Within r²SCAN+rVV10, triclinic C₁₂H₂₀CuN₁₀O₆ in P1̄, triclinic is found to have a zz component of the Cu electric-field-gradient tensor in its principal axis system of -8.89 ×10²¹ V/m², a Cu quadrupolar asymmetry parameter ηQ of 0.38, an absolute value of the nuclear quadrupole coupling constant of copper of 47.3 MHz and a Cu NQR frequency ν_NQR (highest line) of 24.2 MHz. hexagonal Ti₃ZnN₂ in P6₃/mmc, hexagonal was studied in r2SCAN meta-GGA, where its interband imaginary permittivity ε″ at 3 eV equals 12 and its interband imaginary permittivity ε″ at 5 eV equals 5.8. Within r2SCAN meta-GGA, cubic Al₂CoTa₃C in Fd3̄m, cubic is found to have a bulk modulus of 229 GPa. Within r²SCAN+rVV10, Si(SO4)2 in C2/m (at 300 K) is found to have a median free path ℓ of the phonons that carry heat of 12 nm, a median group velocity vg of the heat carriers of 5.0 km/s and a median heat-carrier lifetime of 2.2 ps. MgZnC in P3m1 (3 + 3 superlattice) was studied in GGA-PBEsol, where its mh* (harmonic average over directions) equals 0.127 m_0, its GH equals 79.22 GPa, its Young's modulus (Voigt–Reuss–Hill average) equals 193.6 GPa, its Poisson's ratio νH in the Hill approximation equals 0.222, its polycrystalline P-wave velocity equals 6.927 km/s and its transverse sound velocity vt of the polycrystalline aggregate equals 4.143 km/s. Within r2SCAN meta-GGA, tetragonal Sn₄CuNi in P4/mmm, tetragonal (under +2.4% shear between [110] and [001]) is found to have a computed band gap of 0.00 eV. Within r2SCAN meta-GGA, orthorhombic AgCu₅ in Pmmm, orthorhombic is found to have a zz component of the Ag electric-field-gradient tensor in its principal axis system of 2.38 ×10²¹ V/m² and an Ag quadrupolar asymmetry parameter ηQ of 0.30. Within HSE06 hybrid DFT, the H_O defect in Al₂₅Si₁₂.₅O₆₂.₅ glass (remark: this method failed its lab check; a learned potential made the glass; HSE06 spreads holes too much in silica) is found to have a standard deviation of the (+1/0) trap level above EV among sites of 0.35 eV and a standard deviation of the (0/-1) trap level above EV among sites of 0.41 eV. Within r²SCAN + SOC, electron transport in hexagonal BiAgSeS in P6₃mc, hexagonal (remark: The undoped crystal's own electrons and holes change the coefficient by 10 μV/K or more up to 10¹⁸ per cm³ at 600 K and up to 10¹⁹ at 900 K, and the second set's often at heavier doping and lower temperature too. Those values hang on the gap, and on giving electrons and holes the same relaxation time. r2SCAN usually makes a gap too narrow. HSE06 gives these bands a gap of 0.85 eV) is found to have a thermopower S with 1e+18 carriers/cm³ at 300 K of -346 μV K⁻¹, a thermopower S with 1e+19 carriers/cm³ at 300 K of -166 μV K⁻¹ and a thermopower S with 1e+20 carriers/cm³ at 300 K of -61 μV K⁻¹. Within r²SCAN+rVV10, tetragonal MgBa₂S₂Cl₂ in I4/mmm, tetragonal is found to have an effective mass of electrons of 0.72 m_0. Within r²SCAN+rVV10, the (130) facet of orthorhombic HgBaSe₂ in Cmc2₁, orthorhombic is found to have a surface ionization potential of 4.78 eV. Within r²SCAN with HSE06 band edges, the V_O defect in rhombohedral Hf₇Ca₂O₁₆ in R3̄, rhombohedral (on the 6c site with fractional coordinates (0, 0, 0.43)) (remark: further charges may be stable) is found to have a zero-phonon line for hole capture in charge state 0 of 3.93 eV, a lattice relaxation energy for hole capture by the 0 charge state of 1.18 eV, an average phonon energy ⟨ħω⟩ for hole trapping at a defect of charge 0 of 49 meV, a lower-bound Huang-Rhys factor for capture of a hole by the defect with charge 0 of 24.2 and a luminescence band maximum for radiative capture of a hole by the defect with charge 0 of 2.75 eV. The Al_Mg defect in rhombohedral SnMgO₃ in R3c, rhombohedral was studied in HSE06 hybrid DFT, where its transition level ε(1+/0) measured from the VBM equals 4.10 eV and its transition level ε(1+/0) measured down from the CBM equals 0.04 eV. Within r²SCAN + SOC, electrons in Sb8Te9 in R-3m (remark: The undoped crystal's own electrons and holes change the coefficient by 10 μV/K or more up to 10¹⁹ per cm³ at 300 K, up to 10²⁰ at 600 K and up to 10²⁰ at 900 K, and the second set's often at heavier doping and lower temperature too. Those values, of which some even have their sign reversed, hang on the overlap, and on giving electrons and holes the same relaxation time. r2SCAN can close a real gap. HSE06 gives these bands no gap) is found to have a thermopower S with 1e+18 carriers/cm³ at 600 K of 22 μV K⁻¹ and a thermopower S with 1e+20 carriers/cm³ at 600 K of -72 μV K⁻¹. Within r2SCAN meta-GGA, the (221) surface of CoOs3 in Pm-3m (no spin) is found to have an E_surf of 3.06 J/m^2. The Na_Y defect in monoclinic NaYPO₄F in C2/m, monoclinic was studied in r²SCAN with HSE06 band edges (remark: further charges may be stable), where its full width at half maximum of the emission band at 300 K for electron capture at charge -1 equals 0.88 eV. Within SG4, hexagonal ZnNiBa in P6̄m2, hexagonal is found to have a bulk modulus of 47 GPa. Within r²SCAN with HSE06 band edges, interstitial S in HoCuS2 in Pnma (in the growth that favours it most) (remark: further charges may be stable) is found to have a defect formation energy with EF halfway between the VBM and CBM of 1.31 eV. The Oᵢ defect in orthorhombic ordered W₀.₅Mo₀.₅O₃ in Amm2, orthorhombic was studied in r²SCAN with HSE06 band edges, where its transition level ε(4+/3+) measured from the VBM equals 0.26 eV, its transition level ε(4+/3+) measured down from the CBM equals 2.46 eV, its transition level ε(1+/0) measured from the VBM equals 1.32 eV, its transition level ε(1+/0) measured down from the CBM equals 1.40 eV, its transition level ε(0/2-) measured from the VBM equals 2.01 eV and its transition level ε(0/2-) measured down from the CBM equals 0.72 eV. Within r²SCAN+rVV10, a self-localized electron in orthorhombic Rb₂Te₃ in Pnma, orthorhombic is found to have an E_trap of 0.08 eV, an energy level below the conduction band minimum of 0.67 eV, an energy cost of the lattice distortion of 0.59 eV and a barrier height for site-to-site hopping of 0.08 eV. A (0001) film of Ba (about 14 Å thick, with Sr for the outermost Ba) was studied in GGA-PBEsol, where its mean nearest-neighbour (NN) spacing equals 4.195 angstrom, its thickness between the outermost atoms equals 10.29 angstrom and its separation between a replacement atom and the closest atom in the rest of the thin film equals 4.195 angstrom. Within GGA-PBEsol, cubic FeMn₂Si in F4̄3m, cubic (cell parameters taken from Mn₂FeGe) (remark: doubtful) is found to have a lowest Γ-point phonon frequency excluding acoustic modes (imaginary reported as negative) of 244.4 cm-1. The Pd_C defect in cubic C in Fd3̄m, cubic was studied in r²SCAN with HSE06 band edges, where its full width at half maximum of the emission band at 300 K for electron capture at charge +1 equals 0.41 eV. orthorhombic TiFr₃F₆ in Immm, orthorhombic was studied in r²SCAN+U, where its magnetic moment equals 0.10 μB per atom.